Simulation summary

Mg2RuPt (space group Fm-3m)
functional: r2SCAN meta-GGA
conventional cell volume (16 atoms): 241.0 Å³

As4NI (space group P3m1)
functional: DFT-LDA
unit cell volume: 237.8 Å³
number of formula units Z: 2

tetragonal AuCsSe2 (space group P4/mbm)
functional: r2SCAN meta-GGA
cell volume V: 263.1 Å³
number of formula units Z: 2

tetragonal BiLi3S4 (space group I-42m)
functional: WC
volume of the conventional unit cell (Z = 2): 357.8 Å³